Simulation summary

CaMnF$_{6}$ (space group R$\bar{3}$, #148), +1.5% biaxial strain in the (0001) plane, other dimensions held; PBEsol+DMFT; highest long-lived on-site d-electron moment in the paramagnetic (PM) phase: 2.940 Bohr magnetons; largest instantaneous d-shell magnetic moment: 3.089 Bohr magnetons